Calculated properties

Q: What does r²SCAN give for ordered GeS<sub>0.75</sub>Te<sub>0.25</sub> [C2/m]?
A: The unit cell volume (16 atoms) is 343.8 Å³.